Calculated properties

At the r2SCAN meta-GGA level, CuMnO6Se2 (P21/c) shows a maximum spin magnetic moment on a single atom of 4.490 μB. At the DFT (PBE) level, the (010) face of O4TiV (Pmn21) (11.1 Å thick film) shows a maximum spin magnetic moment on a single atom of 0.974 μB. At the PBE+U level, F6MgNaV (P-31c) shows a maximum spin magnetic moment on a single atom of 1.890 μB. At the r2SCAN meta-GGA level, a C-on-N substitution (site 3 of 8) in ordered Ge0.5Si2.5N4 (Pm) (1-in-16 replacement) shows a maximum spin magnetic moment on a single atom of 0.404 μB.